Calculated properties

crystal	symmetry	case	functional	remark	result
Ag2NiRhO4	P2/m	-	r²SCAN	-	Ni magnetic moment 1.21 μ_B; Rh magnetic moment -0.17 μ_B
Ba3NpTi2O9	P-3m1	-	r²SCAN	-	magnitude of the Np spin magnetic moment with spin-orbit coupling 2.36 μ_B
beryllium oxide	P6_3/m	at 300 kelvin	r²SCAN	-	third-order force as a percentage of the second-order force for classical thermal displacements 13; percentage contribution of four-phonon processes to the scattering of heat-carrying phonons 4; coherence contribution to lattice thermal conductivity in percent 1
Pd6AgZn	P4/mmm	-	r²SCAN	metallic, and in good metals electrons carry most of the heat	ratio of bulk to shear moduli (K/G) 4.22; speed of sound (longitudinal) 4.40 km/s; transverse acoustic velocity 1.87 km/s; average acoustic velocity 2.11 km/s; Debye temperature T_D 255 K; minimum lattice thermal conductivity 0.74 W/(m·K)
Hg3Se2Cl2	I213	N on Se's site, in the growth that favours it most	r2SCAN+rVV10 with HSE06 band edges	-	defect formation energy of the +3 charge state for E_F at the valence band edge 2.10 eV; defect formation energy of the +2 charge state for E_F at the valence band edge 2.16 eV; defect formation energy of the 0 charge state for E_F at the valence band edge 4.05 eV; defect formation energy of the -1 charge state for E_F at the valence band edge 5.63 eV
BaSn	Cmcm	-	HSE06 + SOC	-	σ_a/τ (undoped, 300 K) 61 ×10¹⁸ per Ω m s; σ_a/τ (undoped, 600 K) 61 ×10¹⁸ per Ω m s; σ_a/τ (undoped, 900 K) 64 ×10¹⁸ per Ω m s; intrinsic b-axis conductivity per unit relaxation time (σ_b/τ) at T = 300 K 14 ×10¹⁸ per Ω m s; intrinsic b-axis conductivity per unit relaxation time (σ_b/τ) at T = 600 K 15 ×10¹⁸ per Ω m s; intrinsic b-axis conductivity per unit relaxation time (σ_b/τ) at T = 900 K 17 ×10¹⁸ per Ω m s
SrPd4Al8	I4/mmm	-	r²SCAN	-	E_form -0.7 eV atom⁻¹
monoclinic benzene (C6H6)	P2_1/c	(001)-plane biaxial strain: -1.5%	r2SCAN+D3(BJ)	-	electron effective mass m* 1.43 m_e
Hf2Nb2Fe4Ge3Si4	Cmm2	-	r²SCAN	-	maximum local magnetic moment 2.70 μ_B; spontaneous magnetization 0.00 T; absolute value of the spin polarization at E_F 0.00 %; lowest energy among non-FM spin configurations, referenced to FM -4 meV per magnetic atom
Mg4PtPdGe2	P-6m2	-	PET-OMat-S (machine-learned potential)	-	lowest q = 0 optical phonon frequency ν_opt (minus sign if imaginary) 65.76 cm^-1
TaWMo2	Cmmm	-	PBEsol	-	electrical resistivity at 300 K 4 micro-ohm cm
Sr2HfSe4	Pbam	temperature: 900, bands: hse06, carriers: electrons, doping: 19	AMSET without the carriers' screening of phonons (r2SCAN's bands fitted to HSE06's, with spin-orbit coupling)	-	AMSET-calculated electron mobility μ_e at 900 K 3 cm² V⁻¹ s⁻¹; second-best-axis μ_n at 900 K computed with AMSET 1 cm² V⁻¹ s⁻¹; relative contribution of polar optical phonons to electron scattering in the pure crystal at 900 K 98 %; polar optical phonon scattering rate of electrons in the pure crystal at 900 K 827.1 per ps; μ_e (n = 10¹⁹ cm⁻³, 900 K, AMSET) 3 cm² V⁻¹ s⁻¹; electrical conductivity at an electron concentration of 10¹⁹ cm⁻³ and 900 K (AMSET) 5 S/cm
CaCu3Zn2	P6/mmm	-	r²SCAN	-	Ca 3d contribution to N(E_F) in states per eV per Ca atom 0.36; Cu 3d contribution to N(E_F) in states per eV per Cu atom 0.088; Zn 3d contribution to N(E_F) in states per eV per Zn atom 0.009
Pb2(PO4)Cl	P2_1/c	S dopant on a P site	the study of a defect in HSE06 (on r2SCAN's structures)	-	donor level below the CBM (HSE06) 1.00 eV; HSE06 defect acceptor level above the VBM 3.36 eV; deepest defect transition level measured from the nearer of the VBM and CBM (HSE06) 1.00 eV
Cu3RuS4	I-42m	-	r²SCAN	-	E_form -0.3 eV atom⁻¹
BaLaZn2Si2	C2/m	-	r²SCAN	-	theoretical band-gap energy 0.0 eV
Ga2AsP (100) [zincblende (110)]/ScAl3N4 (010) [wurtzite (11-20)] heterojunction	-	-	r2SCAN+rVV10 with HSE06 band edges	-	valence band step from ScAl3N4 to Ga2AsP 1.97 eV; conduction band step from ScAl3N4 to Ga2AsP -1.31 eV
KTl	P6_3/mmc	n-type carriers	HSE06 + SOC	-	maximum power factor per unit relaxation time (PF/τ) at 300 K 18 ×10¹⁰ W/(m K² s); maximum power factor per unit relaxation time (PF/τ) at 600 K 48 ×10¹⁰ W/(m K² s); maximum power factor per unit relaxation time (PF/τ) at 900 K 80 ×10¹⁰ W/(m K² s)
PdS (110) covered by TiO2 (110) (P4_2/mnm)	-	-	r2SCAN+rVV10	-	work per unit area to separate the interface into two free surfaces 0.36 J/m^2; shortest nearest-neighbor distance across the interface 1.63 Å; dipole potential step across the interface -0.93 eV
(102) GdCuAs2 surface	P4/nmm	top layer CuAs, then Gd	r²SCAN	-	local moment on the gadolinium atoms nearest the surface 7.03 μ_B
Ca2(O2)F2	C2/m	-	r²SCAN	-	electric field gradient (EFG) V_zz at calcium nuclei 1.65 ×10²¹ V/m²; EFG asymmetry parameter η at the Ca site 0.14; size of the Ca NMR quadrupolar coupling C_Q 1.62 MHz; highest ν_NQR(Ca) 0.347 MHz; electric field gradient (EFG) V_zz at oxygen nuclei 30.1 ×10²¹ V/m²; EFG asymmetry parameter η at the O site 0.06
NbCo4Al	F-43m	-0.75% uniaxial strain along [001]	WC	-	near-Fermi-level density of states (DOS, window half-width ≈ 0.2 eV) 1.238 states/eV per atom
Hf4Cr2In5	P2/m	-	r²SCAN	-	Bader partial charge averaged over Hf sites 1.04 e; Bader partial charge averaged over Cr sites -0.71 e; Bader partial charge averaged over In sites -0.55 e
magnesium germanium phosphide	I-42d	Mg 2p3/2 core level	HSE06	-	E_B referred to the valence-band maximum (VBM) 48.93 eV
LaPd2Sn	Pnma	-	r²SCAN	-	plasma frequency ω_p 1.95 eV; Fermi-surface rms average of v_F 3.20 ×10⁵ m/s; ρλ 45.9 ×10⁻¹⁶ Ω m²; lowest plasma frequency ω_p 1.46 eV; max. plasma freq. 2.37 eV; product of bulk resistivity and mean free path (ρ_0λ) along the optimal axis 29.7 ×10⁻¹⁶ Ω m²
K2CuPu3O12	P-1	-	r2SCAN+U	-	E_above_hull 108 meV/atom; theoretical density 6.48 g/cm³
Ba2SH2	P-3m1	-	r2SCANh	-	theoretical band-gap energy 3.0 eV
C16H12N3O4Re	P-1	-	r2SCAN+rVV10	-	effective electron mass at 19° to the b* axis 9.1 m_e; electron effective mass at 19° from the a axis 20 m_e; electron effective mass at 13° from the normal to the ab plane 29 m_e
Zr4Nb3	I4/mmm	-	PET-OMat-S (machine-learned potential)	-	C44 6.78 GPa; ν_H 0.458; longitudinal sound velocity v_l (polycrystalline) 3.889 km/s; transverse sound velocity v_t of the polycrystalline aggregate 1.084 km/s; elastic Debye temperature θ_D 134.0 K
LaGa3	P6_3/mmc	-	r²SCAN	-	average atomic basin volume of lanthanum from Bader analysis 23.3 Å³; average atomic basin volume of gallium from Bader analysis 21.1 Å³
LaFeF6	Fm-3m	-	r2SCAN+U shifted to the HSE06 gap	-	energy at which direct absorption first reaches 10 per micrometre 6.55 eV; direct contribution to the absorption coefficient at 589 nm 0.00 per μm; ideal solar cell efficiency η (thickness L = 0.5 μm, direct absorption) 0.0 %
NaNd3GeS7	P63	at 600 K	r²SCAN	-	phonon thermal conductivity 1.2 W/(m·K); monoisotopic lattice thermal conductivity 1.2 W/(m·K); lattice contribution to the thermal conductivity with 100 nm grains 0.97 W/(m·K); lattice contribution to the thermal diffusivity 0.66 mm²/s; ρc_v 1.81 MJ/(m³ K); C_v-weighted anharmonic phonon linewidth as % of frequency 3.9